Within r2SCAN meta-GGA, intermetallic LaMg9Ni3 (space group C2/m) is found to have an energy above hull of 63 meV/atom, a cohesive energy of 2.63 eV/atom, a states at Fermi level of 0.52 per eV per atom, an unenhanced Sommerfeld coefficient of 16.0 mJ/(mol K²) and a density of 3.52 g/cm³.

intermetallic LaMgSn (space group P63/mmc) was studied in r2SCAN meta-GGA, where its energy above hull equals 19 meV/atom, its cohesive energy equals 3.65 eV/atom, its states at Fermi level equals 0.22 per eV per atom, its unenhanced Sommerfeld coefficient equals 1.56 mJ/(mol K²), its density equals 5.43 g/cm³ and its formation energy with spin-orbit coupling equals -0.690 eV/atom.

Hf3SiC (space group Cmcm) was studied in r2SCAN meta-GGA, where its energy above hull equals 40 meV/atom, its cohesive energy equals 7.14 eV/atom, its states at Fermi level equals 0.47 per eV per atom, its unenhanced Sommerfeld coefficient equals 5.60 mJ/(mol K²), its density equals 11.65 g/cm³ and its formation energy with spin-orbit coupling equals -0.873 eV/atom.

Within r2SCAN meta-GGA, lanthanum manganese indium sulfide (La2MnInS5) (space group Cmc21) is found to have an energy above hull of 101 meV/atom, a cohesive energy of 4.84 eV/atom, a states at Fermi level of 0.29 per eV per atom, an unenhanced Sommerfeld coefficient of 6.12 mJ/(mol K²) and a density of 4.90 g/cm³.